With DFT-LDA, we obtain for KTlI2 [R-3m] a volume of the unit cell (hexagonal axes) of 470.8 Å³ and a number of atoms in the cell of 12.
Calculations on MnFePd6 [P4/mmm] with optB86b-vdW yield a unit cell volume (8 atoms) of 115.6 Å³.
With r2SCAN meta-GGA, we obtain for Cs3Fe2S4 [P2/m] a unit-cell volume (9 atoms) of 283.6 Å³ and a volume per atom of 31.51 Å³.
With DFT (PBEsol), we obtain for Sn4PbAs2 [P1] a volume of the conventional unit cell (Z = 2) of 416.5 Å³.
Calculations on L12 TaRh3 [Pm-3m] with HISS+SOC yield a unit cell volume of 56.47 Å³ and a number of formula units Z of 1.
Calculations on GdCo2NiB2 [Cmmm] with r2SCAN meta-GGA yield a volume of the unit cell (Z = 2) of 131.4 Å³ and a volume per atom of 10.95 Å³.
Calculations on InGa5As3Sb3 [P3m1] with HSE06 hybrid DFT yield a volume of the unit cell (12 atoms) of 320.7 Å³ and a volume per atom of 26.73 Å³.
With r2SCAN meta-GGA, we obtain for TaPt9In2 [P-3m1] a conventional cell volume (Z = 1) of 191.5 Å³.
With optB88-vdW, we obtain for LiMgAgSn [F-43m] a unit-cell volume (Z = 4) of 308.6 Å³.
Calculations on Hf3Ni4 [I4/mmm] with r2SCAN+rVV10 yield a unit cell volume of 209.1 Å³ and a number of atoms in the cell of 14.
With r2SCAN meta-GGA, we obtain for HfMo3C2N2 [C2/m] a unit cell volume of 172.6 Å³, a number of formula units Z of 2 and a volume per atom of 10.79 Å³.
With PBE+D3(BJ), we obtain for Sb4S3Se3 [Pmc21] a conventional cell volume of 493.0 Å³, a number of formula units Z of 2 and a volume per atom of 24.65 Å³.
With PET-MAD-S 1.6 (machine-learned potential), we obtain for Mo2ZnO4 [Fd-3m] a unit cell volume of 621.3 Å³ and a number of formula units Z of 8.
With r2SCAN meta-GGA, we obtain for Li5Ag4GeSb2 [P3m1] a unit cell volume (12 atoms) of 208.7 Å³ and a volume per atom of 17.39 Å³.
With r2SCAN+U, we obtain for Y4Ti3SnO14 [R-3m] a unit cell volume (hexagonal axes) of 791.3 Å³, a number of formula units Z of 3 and a volume per atom of 11.99 Å³.
Calculations on Nb6BiSb [Pm-3] with DFT (PBEsol) yield a conventional cell volume of 146.4 Å³ and a number of formula units Z of 1.
With r2SCAN meta-GGA, we obtain for Ca3Pd7C2 [R-3m] a conventional cell volume (hexagonal axes) of 592.6 Å³ and a number of atoms in the cell of 36.
Calculations on KCu4Sb2 [R-3m] with r2SCAN meta-GGA yield a unit cell volume (hexagonal axes, Z = 3) of 433.6 Å³.
With MACE-MPA-0 (machine-learned potential), we obtain for PtAl2In2Ga [P-4m2] a unit cell volume of 125.2 Å³ and a number of atoms in the cell of 6.
With r2SCAN+D4, we obtain for InAlP2 [P3m1] a conventional cell volume (4 atoms) of 91.02 Å³.
With rSCAN, we obtain for CsSrTlI6 [P312] a unit cell volume (Z = 1) of 493.8 Å³ and a volume per atom of 54.87 Å³.
With r2SCAN meta-GGA, we obtain for In4C [P-43m] a volume of the unit cell (Z = 1) of 113.4 Å³.
With SG4, we obtain for Au15AgSn4 [P4/mmm] a volume of the conventional unit cell of 361.2 Å³ and a number of formula units Z of 1.
With r2SCAN meta-GGA, we obtain for KGaSi [P63/mmc] a unit cell volume (Z = 2) of 161.9 Å³.
With DFT (PBEsol), we obtain for Co2Ge (dicobalt germanide) [Pnma] a unit cell volume of 133.0 Å³, a number of formula units Z of 4 and a volume per atom of 11.08 Å³.
Calculations on CsK2Au3Sb2 [R-3m] with WC yield a volume of the conventional unit cell (hexagonal axes, 24 atoms) of 742.6 Å³.
With PBEsol+U, we obtain for UO3 [P212121] a unit cell volume (16 atoms) of 218.4 Å³.
With r2SCAN meta-GGA, we obtain for FePd6Pt [P4/mmm] a unit cell volume (8 atoms) of 117.8 Å³.
With r2SCAN+rVV10, we obtain for BaSrGa2Se5 [Pbca] a volume of the unit cell (Z = 8) of 1974 Å³.
With DFT (PBEsol), we obtain for CsYCdSe3 [Cmcm] a conventional cell volume (Z = 4) of 733.3 Å³.
With PET-OMat-S (machine-learned potential), we obtain for wurtzite zinc monoselenide [P63mc] a conventional cell volume of 94.59 Å³ and a number of atoms in the cell of 4.
Calculations on Ba4PbSn5O15 [P4/mmm] with DFT-LDA yield a cell volume V (Z = 1) of 339.3 Å³ and a volume per atom of 13.57 Å³.